{"compound": "V2NpCsO8", "space_group": "C2/m", "method": "r2SCAN shifted to the HSE06 gap", "n (E ∥ b, λ = 589 nm)": 1.95, "n (λ = 589 nm, E nearly ⊥ ab)": 1.95, "refractive index at 589 nm in a direction 5° from the a axis": 2.01}